DFT results

Q: What does r²SCAN+rVV10 give for monoclinic HoNa2PuTe4 in P2/m, #10?
A: The splitting between the top valence band and the next same-spin band is 0.13 eV.

Q: What does r²SCAN give for B-O5V2?
A: The pressure coefficient dω/dp of the highest optical phonon is 1.8 cm-1/GPa, the −d ln ω_max/d ln V is 0.22, the lowest Grüneisen parameter among modes from 50 cm-1 upward is -0.01 and the bulk modulus is 123 GPa.
In experiments on O5V2 (Pmmn), the bulk modulus is 50 GPa.

Q: What does r²SCAN+rVV10 with HSE06 band edges give for the Na2PtO2(001) [Immm]/MgSb2O6(100) [P42/mnm] heterojunction?
A: The valence band discontinuity ΔEv (positive if higher in the film) is 1.06 eV and the conduction band discontinuity ΔEc (positive if higher in the film) is 0.977 eV.

Q: What does r²SCAN give for β′-Mg9Si5 (at 300 K)?
A: The frequency at which the normalised accumulated lattice thermal conductivity reaches 50% is 60 cm^-1 and the frequency at which the normalised accumulated lattice thermal conductivity reaches 90% is 198 cm^-1.

Q: What does r²SCAN give for monoclinic O12SnV4 in C2, #5?
A: The C46 is 0.6 GPa.

Task: estimate the HSE06 result for the (100) surface of orthorhombic BeCdSe2 in Pmn21, #31 (11.7 Å film).
Answer: E_surf 0.3 J/m^2

Q: What does LDA give for the (100) surface of tetragonal CdHg2Se5Zn2 in I-4m2, #119 (6.3 Å film) (remark: doubtful: it includes the strain energy of another functional's geometry)?
A: The E_surf is 0.4 J/m^2.

Q: What does HSE06 give for tetragonal AsLiNPa in P4/nmm, #129?
A: The calculated direct band gap is 0.49 eV, the calculated Eg^SOC is 0.28 eV and the calculated smallest direct gap including spin–orbit coupling (SOC) is 0.36 eV.

Task: estimate the r²SCAN result for orthorhombic Ga2Se4Sr in Cccm, #66.
Answer: Fröhlich α for holes 1.5 and Frohlich parameter (electron) 0.99

Q: What does r²SCAN+rVV10 give for monoclinic AcAlBaTe4 in P21/m, #11?
A: The E_above_hull is 22 meV per atom, the atomisation energy per atom is 4.33 eV per atom, the mass per unit volume is 5.86 g/cm³ and the formation energy with SOC is -1.487 eV per atom.

Task: estimate the r²SCAN result for hexagonal CuIn3Zr5 in P-62m, #189.
Answer: ⟨q_Bader⟩(Zr) 1.12 e, ⟨q_Bader⟩(Cu) -1.16 e and ⟨q_Bader⟩(In) -1.49 e

Task: estimate the HSE06 with spin–orbit coupling result for Ca2Bi2Se5 in P-3m1.
Answer: undoped conductivity σ along lattice vector a divided by scattering time τ at 600 K 0.0030 ×10¹⁸ per Ω m s, undoped conductivity σ along lattice vector a divided by scattering time τ at 900 K 0.054 ×10¹⁸ per Ω m s, undoped electrical conductivity over relaxation time along the c axis at 600 K 0.00060 ×10¹⁸ per Ω m s and undoped electrical conductivity over relaxation time along the c axis at 900 K 0.0070 ×10¹⁸ per Ω m s